| Compound | Space group | System | Theory | net magnetization [μB/atom] |
|---|---|---|---|---|
| La4Rh2Au | I-42d | - | r2SCAN+rVV10 | 0.0 |
| potassium diiodoargentate | #113 | - | r2SCAN+rVV10 | 0.0 |
| BaSiS3 | #14 | - | r2SCAN+rVV10 | 0.0 |
| Co4Rh | I4/m | at 16 GPa | DFT-LDA | 0.5 |